DFT results

## Pb2ZrTiO6 in R3m, Ge on Ti's site
r2SCAN with HSE06 band edges results
remark: further charges may be stable
(0/+) level relative to the valence band maximum: 0.08 eV
(0/+) level's depth below the conduction band minimum: 3.80 eV

## Hf2N2S in Immm, N on S's site
DD-RSH-CAM results
(−/0) level relative to the valence band maximum: 0.98 eV
(−/0) level's depth below the conduction band minimum: 2.55 eV

## Ba2BiSbO6 in R-3, Sb on Bi's site
HSE06 hybrid DFT results
(0/2+) level relative to the valence band maximum: 1.52 eV
(0/2+) level's depth below the conduction band minimum: 1.34 eV
(2−/0) level relative to the valence band maximum: 2.59 eV
(2−/0) level's depth below the conduction band minimum: 0.28 eV

## Na<sub>5</sub>Nd<sub>4</sub>Si<sub>4</sub>O<sub>16</sub>F in I-4, #82, H interstitial defect (H<sub>i</sub>)
r2SCAN with HSE06 band edges results
remark: 4f levels left out
(−/+) level relative to the valence band maximum: 4.16 eV
(−/+) level's depth below the conduction band minimum: 2.16 eV